Simulation summary

| formula | space group | system | method | remark | result | experiment |
|---|---|---|---|---|---|---|
| Fe2Pt2Pd5 | C2/m | spins alternating (110) planes | DFT-PBEsol | - | ρ 13.52 g cm⁻³; nearest-neighbor distance averaged over all atoms 2.671 angstrom | - |
| CoGa2IrO8 | Cmmm | - | r2SCAN+U | - | ρ 7.27 g cm⁻³ | - |
| MnP-type molybdenum monoarsenide | - | - | DFT (r2SCAN) | - | ρ 8.72 g cm⁻³; decomposition energy ΔE$_d$ (compound minus competing phases) 44 meV atom⁻¹; energy of cohesion 4.52 eV per atom; D(E$_F$) 0.51 per eV per atom | - |
| BaInAs | Pnma | - | r2SCAN+rVV10 | - | ρ 5.72 g cm⁻³; decomposition energy ΔE$_d$ (compound minus competing phases) -19 meV atom⁻¹; energy of cohesion 3.65 eV per atom; D(E$_F$) 0.08 per eV per atom | - |
| a-ZrO$_2$-Al$_2$O$_3$-TiO$_2$ (molar ratio 47:20.5:32.5) | - | - | r2SCAN+rVV10 | a learned potential made the glass | mass density 4.388 g cm⁻³; Young's modulus of elasticity 130.526 GPa; mean cationic coordination number ⟨CN⟩ 5.613; mean nearest-neighbour bond distance 1.990 angstrom; ΔE$_f$ -3.410 eV per atom | - |
| CuAuTa2Se5 | Pm | - | r2SCAN+rVV10 | - | ρ 8.69 g cm⁻³; decomposition energy ΔE$_d$ (compound minus competing phases) 51 meV atom⁻¹; energy of cohesion 4.89 eV per atom; D(E$_F$) 0.21 per eV per atom | - |
| U$_2$V$_2$O$_{11}$ (uranyl divanadate) | P2$_1$/c | - | DFT (r2SCAN) | - | ρ 5.18 g cm⁻³; decomposition energy ΔE$_d$ (compound minus competing phases) 12 meV atom⁻¹; energy of cohesion 6.33 eV per atom | U2V2O11 (monoclinic): density 5.54 g/cm³ (X-ray density) |
| Hf$_5$CuAl$_3$ | P6$_3$/mcm | - | DFT (r2SCAN) | - | ρ 10.13 g cm⁻³; decomposition energy ΔE$_d$ (compound minus competing phases) 86 meV atom⁻¹; energy of cohesion 5.47 eV per atom; D(E$_F$) 0.66 per eV per atom | - |